Simulation summary

compound, symmetry, lab value, functional, bulk modulus (Reuss bound) at room temperature calculated with r²SCAN [GPa]
Mg2Pd5, C2/m, -, "r2SCAN, Reuss's bound at 300 K", 126.8
rock-salt YSb, -, bulk modulus 58 GPa, "r2SCAN, Reuss's bound at 300 K", 61.7
YCoC, P42/mmc, -, "r2SCAN, Reuss's bound at 300 K", 129.3